Ca3AgO4 [Cmmm] by r²SCAN => energy above the convex hull 68 meV/atom, cohesion energy 4.97 eV per atom, ρ 4.48 g/cm3
AuFr<sub>2</sub>AsCl<sub>6</sub> [Fm-3m] by r2SCAN+rVV10 => energy above the convex hull 91 meV/atom, ρ 5.52 g/cm3, formation energy with SOC -1.328 eV per atom
C9H17NO4 [P21] by r2SCAN+rVV10 => energy above the convex hull 156 meV/atom, cohesion energy 4.41 eV per atom, ρ 1.42 g/cm3
InNiNaCl<sub>6</sub> [P-31c] by r2SCAN+U => energy above the convex hull 3 meV/atom, ρ 3.16 g/cm3
BeNa<sub>3</sub>O<sub>3</sub> [P2<sub>1</sub>/c] by r²SCAN => energy above the convex hull 57 meV/atom, cohesion energy 3.99 eV per atom, ρ 2.62 g/cm3
Np<sub>2</sub>NaF<sub>7</sub> [C2/m] by r²SCAN => energy above the convex hull 97 meV/atom, cohesion energy 5.46 eV per atom, ρ 6.56 g/cm3, formation energy with SOC -3.814 eV per atom
Ca<sub>4</sub>NF<sub>5</sub> [Immm] by r²SCAN => energy above the convex hull 39 meV/atom, cohesion energy 5.17 eV per atom, ρ 3.00 g/cm3
RbMgUTe3 [P21/m] by r2SCAN+rVV10 => energy above the convex hull 30 meV/atom, cohesion energy 3.84 eV per atom, ρ 5.28 g/cm3
InBiBa<sub>2</sub>O<sub>6</sub> [Pn-3] by r²SCAN => energy above the convex hull 0.0 meV/atom, cohesion energy 4.72 eV per atom, ρ 7.60 g/cm3, formation energy with SOC -2.089 eV per atom
VO<sub>5</sub>P [P2<sub>1</sub>/c] by r²SCAN => energy above the convex hull 0.0 meV/atom, cohesion energy 5.61 eV per atom, ρ 3.29 g/cm3
MoNa<sub>3</sub>H<sub>8</sub> [I-42m] by r²SCAN => energy above the convex hull 0.0 meV/atom, cohesion energy 2.52 eV per atom, ρ 2.31 g/cm3
C<sub>6</sub>O<sub>3</sub>N<sub>6</sub> [P6<sub>3</sub>/m] by r2SCAN+rVV10 => energy above the convex hull 507 meV/atom, cohesion energy 5.50 eV per atom, ρ 1.79 g/cm3
BiTl<sub>2</sub>RbF<sub>6</sub> [P2<sub>1</sub>/c] by r²SCAN => energy above the convex hull 45 meV/atom, cohesion energy 3.62 eV per atom, ρ 6.35 g/cm3, formation energy with SOC -2.275 eV per atom
GaBeCsI<sub>4</sub> [P2<sub>1</sub>/m] by r2SCAN+rVV10 => energy above the convex hull 52 meV/atom, cohesion energy 2.82 eV per atom, ρ 4.53 g/cm3, formation energy with SOC -0.875 eV per atom
K3NaZn2Ge2 [Pm] by r²SCAN => energy above the convex hull 15 meV/atom, cohesion energy 1.98 eV per atom, ρ 2.96 g/cm3
RuInI<sub>6</sub> [C2] by r2SCAN+rVV10 => energy above the convex hull 2 meV/atom, cohesion energy 2.63 eV per atom, ρ 5.60 g/cm3, formation energy with SOC -0.367 eV per atom